Calculated properties

## tetragonal BaLa2FeO5 in P4/mbm, #127
r²SCAN results
remark: another spin order may be lower
total magnetic moment: 4.00 μB per formula unit

## tetragonal GdCoGa5 in P4/mmm, #123
r²SCAN results
total magnetic moment: 0.00 μB per formula unit

## cubic VCo2Ge in Fm-3m, #225
DFT-LDA results
net magnetic moment: 1.97 μB/formula unit

## orthorhombic TlCNO in Ima2, #46
r²SCAN+rVV10 results
magnetic moment: 0.00 μB per formula unit

## spinel MnSc2Se4
r²SCAN results
total magnetic moment: 0.00 μB per formula unit

## hexagonal VNi6Ge6 in P6/mmm, #191
DFT-LDA results
remark: another spin order may be lower
total magnetic moment: 2.14 μB per formula unit

## YLuCo2C2 in Fmmm
PBEsol+SOC results
remark: another spin order may be lower
net magnetic moment: 0.81 μB/formula unit

## triclinic K4Ni3O6 in P1, #1
r²SCAN+U results
net moment: 0.00 μB/formula unit

## cubic cesium hexafluorohafnate in Fm-3m, #225
r²SCAN results
net moment per formula unit: 0.00 μB

## cubic Ca8Se7 in Fm-3m, #225
r²SCAN results
magnetic moment per formula unit: 0.00 μB

## orthorhombic Mn5Ir in Cmmm, #65
r²SCAN results
remark: the magnetic order is undecided
magnetic moment: 3.02 μB/formula unit

## trigonal CsCr6Te8 in P-3, #147
GGA-PBEsol results
remark: the magnetic order is undecided
total spin moment: 0.00 μB per formula unit

## pyrochlore lutetium pyrogermanate in Fd-3m, #227
r²SCAN results
magnetic moment: 0.00 μB per formula unit

## cubic TiIrCoAl in F-43m, #216
optPBE-vdW results
remark: other calculations of this phase find no net moment
magnetic moment per formula unit: 1.0 μB

## cubic Hf4N in Pm-3m, #221
r²SCAN results
total magnetic moment: 0.00 μB/formula unit

## trigonal PbInFeF6 in P3m1, #156
r²SCAN+rVV10 results
remark: another spin order may be lower
total spin moment: 5.00 μB/formula unit

## rhombohedral HgGa4As4Se in R3m, #160
r²SCAN+rVV10 results
net moment: 0.00 μB/formula unit

## Mo3P in I-42m
GGA-PBE results
total spin moment per formula unit: 0.00 μB

## orthorhombic Mn2Fe2N in Cmmm, #65
r²SCAN results
remark: another spin order may be lower
total magnetic moment per formula unit: 10.28 μ_B

## orthorhombic KPd2Hg3 in Cmcm, #63
r²SCAN results
net magnetic moment: 0.00 μB per formula unit

## cubic Heusler Mn3Ge in Fm-3m
DFT-LDA results
remark: another spin order may be lower
total spin moment per formula unit: 1.31 μB

## triclinic C7H15B10CoS2 in P-1, #2
r²SCAN+rVV10 results
magnetic moment: 1.00 μB/formula unit

## Cr2TiNb16VO14 in P4/mmm
GGA-PBEsol results
net magnetic moment: 0.00 μB/formula unit

## orthorhombic V2FeGa in Ama2, #40
r²SCAN results
total magnetic moment: 0.85 μB/formula unit

## LiAlSnSiN4 in P21/c
r²SCAN results
total spin moment: 0.00 μB/formula unit

## cubic cerium hexaboride in Pm-3m, #221
r²SCAN0 results
total spin moment: 1.02 μB/formula unit

## cubic NaAgPo6 in Pm-3m, #221
r²SCAN+rVV10 results
magnetic moment per formula unit: 0.00 μB

## trigonal Ti3NbSb4 in P-3m1, #164
r²SCAN results
net moment: 0.00 μB/formula unit

## cubic CaHgNi4 in F-43m, #216
HSEsol results
remark: doubtful: the run may have ended in a false, metastable or unconverged electronic or spin state; another spin order may be lower
net magnetic moment: 1.78 μB per formula unit

## cubic Na6SrBr8 in Fm-3m, #225
r²SCAN+rVV10 results
total magnetic moment: 0.00 μB/formula unit

## hexagonal MgCoIr3O8 in P6_3mc, #186
r²SCAN results
remark: another spin order may be lower
net magnetic moment: 2.02 μB per formula unit

## rhombohedral Lu2ZnP2S in R3m, #160
r²SCAN+rVV10 results
total spin moment: 0.00 μB per formula unit